DFT results

Formula, Space group, Method, Bulk modulus [GPa]
tetragonal AgInGeS4, "I-4, No. 82", r2SCAN+rVV10, 40
hexagonal SrPd6Sb4, "P-6m2, No. 187", DFT (r2SCAN), 112
monoclinic CsRbIn2Cl6, "Cm, No. 8", PET-OMAD-S+D3(BJ) (machine-learned potential), 10
tetragonal Fe5Ga2Si, "I4/mmm, No. 139", DFT (r2SCAN), 155
monoclinic Sc4GeAs2Se, "P2/m, No. 10", DFT (r2SCAN), 87
TlPO3, P-421c, DFT (r2SCAN), 26
RbCu2I3, Pnma, r2SCAN+rVV10, 18
Ta5Mo11, P4/mmm, DFT (r2SCAN), 255
rhombohedral BiInF6, "R-3, No. 148", DFT (PBEsol), 8
monoclinic La2Co2RhNi, "C2/m, No. 12", DFT (PBEsol), 123
trigonal ThAlSi2, "P-3m1, No. 164", DFT (r2SCAN), 96
monoclinic NaDy2NbO6, "P21/c, No. 14", r2SCAN+rVV10, 118
monoclinic MnRh4Zn5, "C2/m, No. 12", DFT (r2SCAN), 171
triclinic Fe15Pt40As, "P1, No. 1", DFT (r2SCAN), 224
Na7In3Se8, P-1, r2SCAN+rVV10, 26
monoclinic Sc3CoGa3, "C2/m, No. 12", DFT (r2SCAN), 88
monoclinic Bi3InTe6, "Cm, No. 8", r2SCAN+rVV10, 30
Ti2VRh, P4/mmm, DFT (r2SCAN), 158
MnPd5Al2, I4/mmm, DFT (r2SCAN), 160
hexagonal ScNb2B6, "P6/mmm, No. 191", r2SCAN+rVV10, 261
monoclinic Mn(VO)2(PO4)2, "P21/c, No. 14", r2SCAN+U, 97
monoclinic Ba4Sn2Bi5, "P2/m, No. 10", r2SCAN+rVV10, 36
Cs2WO2Cl4, Imm2, DFT (r2SCAN), 12
hexagonal Sc3Ni2IrSn3, "P-62m, No. 189", DFT (r2SCAN), 121
hexagonal MgB4O7, "P6122, No. 178", DFT (r2SCAN), 209
rhombohedral Bi8S3, "R-3m, No. 166", r2SCAN+rVV10, 37
orthorhombic ZrAgZnIn, "Pmmm, No. 47", DFT (r2SCAN), 100
cubic YMgNiZn, "F-43m, No. 216", DFT (r2SCAN), 76
monoclinic InV3O9, "C2/c, No. 15", r2SCAN+U, 33
monoclinic AgCu2F6, "P21/c, No. 14", DFT (r2SCAN), 68
SrLaCuSe2S, Cmcm, r2SCAN+rVV10, 54
hexagonal AcP, "P63/mmc, No. 194", r2SCAN+rVV10, 55